{"compound": "Ga3Al2As3P2", "space_group": "Cm, monoclinic", "method": "SG4", "unit-cell volume [Å³]": 431.4, "number of formula units Z": 2, "volume per atom [Å³]": 21.57}
{"compound": "Cs2Rb2Ag2PAs", "space_group": "Pm", "method": "r2SCAN", "volume of the unit cell [Å³]": 273.3, "number of atoms in the cell": 8}
{"compound": "pyrite CoS2", "method": "SevenNet-0 (machine-learned potential)", "unit cell volume [Å³]": 166.9, "number of formula units Z": 4}
{"compound": "tantalum germanide Ta2Ge", "space_group": "I4/mmm, tetragonal", "method": "r²SCAN+SOC", "conventional cell volume (6 atoms) [Å³]": 101.7}
{"compound": "intermetallic Mg2LuAg", "space_group": "F-43m, cubic", "method": "vdW-DF-C09", "unit cell volume (Z = 4) [Å³]": 330.8, "volume per atom [Å³]": 20.67}
{"compound": "cerium iron cobalt phosphide CeFeCoP2", "space_group": "I-4m2, tetragonal", "method": "MACE-MPA-0 (machine-learned potential)", "unit cell volume (Z = 2) [Å³]": 143.4, "volume per atom [Å³]": 14.34}
{"compound": "Cd5ZnSTe5", "space_group": "Pmm2", "method": "HSE06", "unit cell volume (Z = 1) [Å³]": 389.2}
{"compound": "MnInAl", "space_group": "P42/mmc", "method": "SevenNet-l3i5 (machine-learned potential)", "remark": "not the ground state", "volume of the conventional unit cell [Å³]": 111.9, "number of formula units Z": 2, "volume per atom [Å³]": 18.66}
{"compound": "manganese molybdenum nitride Mn3MoN4", "space_group": "I-42m, tetragonal", "method": "r2SCAN", "cell volume (16 atoms) [Å³]": 196.5}
{"compound": "Ba2ZnCdO2Se2", "space_group": "Pm, monoclinic", "method": "r2SCAN", "unit-cell volume (16 atoms) [Å³]": 377.2, "volume per atom [Å³]": 23.58}
{"compound": "magnesium zinc oxide MgZnO2", "space_group": "R3m, rhombohedral", "method": "PET-MAD-S 1.6 (machine-learned potential)", "unit-cell volume (hexagonal axes, 12 atoms) [Å³]": 141.7, "volume per atom [Å³]": 11.81}
{"compound": "Dy2InTe", "space_group": "Cmcm", "method": "r²SCAN+rVV10", "volume of the conventional unit cell (Z = 4) [Å³]": 446.4, "volume per atom [Å³]": 27.90}
{"compound": "intermetallic ScAl3", "space_group": "I4/mmm, tetragonal", "method": "r2SCAN", "conventional cell volume (16 atoms) [Å³]": 277.3}
{"compound": "CaH2Se2", "space_group": "P-3m1, trigonal", "method": "r²SCAN+rVV10", "cell volume (5 atoms) [Å³]": 108.3, "volume per atom [Å³]": 21.67}
{"compound": "1T-TiSe2", "method": "optB88-vdW", "volume of the unit cell [Å³]": 67.13, "number of atoms in the cell": 3}
{"compound": "ZnCd3Se4", "space_group": "P-43m", "method": "PBEsol", "cell volume [Å³]": 210.9, "number of atoms in the cell": 8}
{"compound": "TiNbCAs", "space_group": "P-6m2, hexagonal", "method": "rVV10", "volume of the unit cell (8 atoms) [Å³]": 114.2}
{"compound": "In4AsP2N", "space_group": "P-42m, tetragonal", "method": "PBEsol", "conventional cell volume [Å³]": 185.6, "number of atoms in the cell": 8, "volume per atom [Å³]": 23.20}
{"compound": "Li3Hf9Ni3Pd5PtAl3Sn6", "space_group": "Cm, monoclinic", "method": "r2SCAN", "unit-cell volume (Z = 2) [Å³]": 1094}
{"compound": "intermetallic IrCo7Ni2", "space_group": "C2/m, monoclinic", "method": "PET-OMat-S (machine-learned potential)", "unit cell volume (20 atoms) [Å³]": 226.5}
{"compound": "Ca4Sn2SeS7", "space_group": "Pm, monoclinic", "method": "SevenNet-0 (machine-learned potential)", "unit cell volume (14 atoms) [Å³]": 332.2, "volume per atom [Å³]": 23.73}
{"compound": "pyrite-type CdSe2", "space_group": "Pa-3, cubic", "method": "HSEsol", "conventional cell volume (12 atoms) [Å³]": 286.7}
{"compound": "intermetallic EuRh2Be2", "space_group": "I4/mmm, tetragonal", "method": "r2SCAN", "unit-cell volume (Z = 2) [Å³]": 161.6}
{"compound": "KOH", "space_group": "P21/c, monoclinic", "method": "AM05", "unit cell volume [Å³]": 164.6, "number of formula units Z": 4, "volume per atom [Å³]": 13.72}
{"compound": "intermetallic LiYSn", "space_group": "F-43m, cubic", "method": "r2SCAN", "unit cell volume (Z = 4) [Å³]": 343.4}
{"compound": "cadmium zinc selenide CdZnSe2", "space_group": "P3m1, trigonal", "method": "PET-MAD-S 1.6 (machine-learned potential)", "unit cell volume [Å³]": 102.8, "number of formula units Z": 1}
{"compound": "Zr4ZnInN2", "space_group": "P-6m2", "method": "LDA", "volume of the conventional unit cell (Z = 1) [Å³]": 129.1, "volume per atom [Å³]": 16.14}
{"compound": "In2GaNSb2", "space_group": "P-4m2, tetragonal", "method": "PET-OMat-S (machine-learned potential)", "conventional cell volume (Z = 2) [Å³]": 317.3}
{"compound": "NaLiPdZnO4", "space_group": "P2/m", "method": "MACE-MPA-0 (machine-learned potential)", "unit cell volume [Å³]": 86.49, "number of atoms in the cell": 8, "volume per atom [Å³]": 10.81}
{"compound": "ST12 Ge", "method": "Tersoff (force field)", "cell volume V [Å³]": 261.4, "number of atoms in the cell": 12}
{"compound": "indium aluminum gallium phosphide In2Al2GaP5", "space_group": "C2, monoclinic", "method": "GFN1-xTB (tight binding)", "cell volume [Å³]": 465.8, "number of formula units Z": 2}
{"compound": "CaFeBi2O6", "space_group": "R3", "method": "LDA", "unit cell volume (hexagonal axes, Z = 3) [Å³]": 375.9, "volume per atom [Å³]": 12.53}